First-principles data

We ran r2SCAN on Ge1 Ir4 La2 P3 [P-4m2] and found that its lightness (L*) is 71, its a* coordinate in CIELAB color space is 2, its CIE 1976 b* coordinate is 2 and its metric chroma C*ab is 3.

When Mg1 Pd2 Y1 [P4/mmm] is calculated with r2SCAN, the lightness (L*) is 78, the a* coordinate in CIELAB color space is 1, the CIE 1976 b* coordinate is 9 and the metric chroma C*ab is 9.

We ran r2SCAN on Zr5Ge2Sb [I4/mcm] and found that its lightness (L*) is 73, its a* coordinate in CIELAB color space is 0.00, its CIE 1976 b* coordinate is 2 and its metric chroma C*ab is 2.

We ran r2SCAN on Nb3C2 [Fddd] and found that its lightness (L*) is 77, its a* coordinate in CIELAB color space is -1, its CIE 1976 b* coordinate is 2 and its metric chroma C*ab is 2.

When Ca1 Ge1 Ru1 [P4/nmm] is calculated with r2SCAN, the lightness (L*) is 72, the a* coordinate in CIELAB color space is 2, the CIE 1976 b* coordinate is 6 and the metric chroma C*ab is 6.

When Ba3In [P63/mmc] is calculated with r2SCAN, the lightness (L*) is 73, the a* coordinate in CIELAB color space is 2, the CIE 1976 b* coordinate is 0.00 and the metric chroma C*ab is 2.

We ran r2SCAN+rVV10 on Ni1 Ta2 Te5 [Cmcm] and found that its lightness (L*) is 70, its a* coordinate in CIELAB color space is -2, its CIE 1976 b* coordinate is 2 and its metric chroma C*ab is 3.

We ran r2SCAN on TiTaB [Cmcm] and found that its lightness (L*) is 74, its a* coordinate in CIELAB color space is 1, its CIE 1976 b* coordinate is 2 and its metric chroma C*ab is 2.

We ran r2SCAN on Ga1 Ge3 Rh4 [R3] and found that its lightness (L*) is 77, its a* coordinate in CIELAB color space is -2, its CIE 1976 b* coordinate is 0.00 and its metric chroma C*ab is 2.

When Ba1 Bi2 Cd1 [I4/mmm] is calculated with r2SCAN+rVV10, the lightness (L*) is 70, the a* coordinate in CIELAB color space is 0.00, the CIE 1976 b* coordinate is -10 and the metric chroma C*ab is 10.

When Ca2 Mg3 Zn4 [Cmce] is calculated with r2SCAN, the lightness (L*) is 89, the a* coordinate in CIELAB color space is -1, the CIE 1976 b* coordinate is 7 and the metric chroma C*ab is 7.

When Ni1 Te1 Y2 [Cmcm] is calculated with r2SCAN, the lightness (L*) is 68, the a* coordinate in CIELAB color space is -2, the CIE 1976 b* coordinate is 6 and the metric chroma C*ab is 6.